Computed values

La3CuGe3 in Imm2, -3% biaxial strain in the (001) plane by HSE06 (remark: without LO-TO splitting) => top optical phonon 245 cm-1
Ti2Sn3S7Se3 in P3m1, under uniaxial strain of -0.75% in the [11-20] direction by rVV10 (remark: without LO-TO splitting) => top optical phonon 343 cm-1